crystal & space group & system & lab value & method & remark & result \\
\hline
MgSiO$_{3}$ & P$\bar{1}$, triclinic & element: Mg & MgSiO3 (enstatite, Pbca): heat capacity = 18.9 cal/(mol K) (298 K) & a learned potential, harmonic, at constant volume, without any electrons' part, on a structure that the potential relaxed and DFT didn't & - & constant-volume heat capacity C$_{V}$ at 298 K (MLIP, harmonic approximation) 80.5 J/(mol K) \\
Mg$_{4}$SnSi & R$\bar{3}$m, rhombohedral & - & - & r2SCAN & - & Cv (T = 50 K) 29.4 J/(mol K); Cv (T = 100 K) 81.6 J/(mol K); Cv (T = 200 K) 125.4 J/(mol K); Cv (T = 298 K) 138.0 J/(mol K); Cv (T = 600 K) 146.4 J/(mol K); Cv (T = 1000 K) 148.8 J/(mol K) \\
Ca$_{2}$B$_{2}$O$_{5}$ & P2$_{1}$/c, monoclinic & - & heat capacity = 147.1 J/(mol K) (298 K) & r2SCAN & - & Cv (T = 50 K) 17.1 J/(mol K); Cv (T = 100 K) 59.4 J/(mol K); Cv (T = 200 K) 113.4 J/(mol K); Cv (T = 298 K) 144.0 J/(mol K); Cv (T = 600 K) 189.9 J/(mol K); Cv (T = 1000 K) 209.7 J/(mol K) \\
hexagonal-diamond Ge & - & - & Ge (Fd-3m): heat capacity = 24 J/(mol K) (300 K) & r2SCAN, harmonic, at constant volume & - & isochoric heat capacity at 298 K from r2SCAN harmonic lattice dynamics 23.0 J/(mol K) \\
ZrRuAg$_{2}$ & I4/mmm, tetragonal & - & - & PBEsol+DMFT & - & electronic specific-heat coefficient γ 3.868 mJ/(mol K²) \\
Hf & Cmcm, orthorhombic & - & Hf (P63/mmc): cohesive energy = 619.4 kJ/mol, or 6.42 eV per atom, Sommerfeld coefficient = 2.16 mJ/(mol K²) (normal state, critically selected value, low-temperature calorimetry); Hf (hcp, P63/mmc): density = 13.3 g/cm³ (298 K) & r2SCAN & - & energy above the ground-state hull 47 meV per atom; crystal binding energy relative to isolated atoms 6.31 eV/atom; electronic DOS g(E$_{F}$) 0.94 per eV per atom; unrenormalised electronic heat capacity coefficient 2.22 mJ/(mol K²); crystal density 13.36 g/cm3; energy of formation including the spin-orbit interaction 0.049 eV/atom \\
Na$_{3}$Ca$_{2}$ZrO$_{6}$ & C2/m, monoclinic & - & - & r2SCAN & - & energy above the ground-state hull 71 meV per atom; crystal binding energy relative to isolated atoms 5.12 eV/atom; electronic DOS g(E$_{F}$) 0.54 per eV per atom; unrenormalised electronic heat capacity coefficient 15.4 mJ/(mol K²); crystal density 3.52 g/cm3 \\
amorphous Al46La38Hf16 oxide & - & - & - & r2SCAN+rVV10 & a learned potential made the glass & S$_{vib}$(300 K) 2.37 k_B per atom; zero-point energy 71.2 meV per atom \\
Fe2CoAl & P4mm & - & - & r2SCAN & - & energy above the ground-state hull 83 meV per atom; crystal binding energy relative to isolated atoms 4.62 eV/atom; electronic DOS g(E$_{F}$) 0.69 per eV per atom; unrenormalised electronic heat capacity coefficient 6.52 mJ/(mol K²); crystal density 6.95 g/cm3 \\
Mg$_{4}$B$_{6}$O$_{12}$Se & I$\bar{4}$3m, cubic & - & - & r2SCAN & - & phonon contribution to the entropy (T = 50 K) 12 J/(mol K); phonon contribution to the entropy (T = 100 K) 51 J/(mol K); phonon contribution to the entropy (T = 200 K) 156 J/(mol K); phonon contribution to the entropy (T = 298 K) 264 J/(mol K); phonon contribution to the entropy (T = 600 K) 547 J/(mol K); phonon contribution to the entropy (T = 1000 K) 807 J/(mol K) \\
La2RuN3 & Immm & - & - & r2SCAN & - & energy above the ground-state hull 0.0 meV per atom; crystal binding energy relative to isolated atoms 5.86 eV/atom; electronic DOS g(E$_{F}$) 0.03 per eV per atom; unrenormalised electronic heat capacity coefficient 0.42 mJ/(mol K²); crystal density 7.49 g/cm3 \\
Ga$_{2}$GeO$_{4}$F$_{2}$ & Pnma, orthorhombic & - & - & r2SCAN & - & phonon contribution to the entropy (T = 50 K) 6.3 J/(mol K); phonon contribution to the entropy (T = 100 K) 31.5 J/(mol K); phonon contribution to the entropy (T = 200 K) 97.2 J/(mol K); phonon contribution to the entropy (T = 298 K) 155.7 J/(mol K); phonon contribution to the entropy (T = 600 K) 288.0 J/(mol K); phonon contribution to the entropy (T = 1000 K) 396.0 J/(mol K) \\
Mg2Rh3Zn & Cmmm & - & - & r2SCAN & - & energy above the ground-state hull 0.0 meV per atom; crystal binding energy relative to isolated atoms 4.00 eV/atom; electronic DOS g(E$_{F}$) 0.48 per eV per atom; unrenormalised electronic heat capacity coefficient 6.78 mJ/(mol K²); crystal density 8.24 g/cm3 \\
HfNb$_{3}$C$_{4}$ & Pm$\bar{3}$m, cubic & - & - & PBEsol, harmonic, at constant volume & - & constant-volume heat capacity at 298 K (PBEsol, harmonic approximation) 147.2 J/(mol K) \\
VGeBi & I4mm, tetragonal & - & - & PBEsol+DMFT & - & electronic specific-heat coefficient γ 9.918 mJ/(mol K²) \\
Sr$_{2}$InGa$_{2}$ & P4/mbm, tetragonal & - & - & r2SCAN & - & energy above the ground-state hull 138 meV per atom; crystal binding energy relative to isolated atoms 2.78 eV/atom; electronic DOS g(E$_{F}$) 0.75 per eV per atom; unrenormalised electronic heat capacity coefficient 8.85 mJ/(mol K²); crystal density 5.05 g/cm3 \\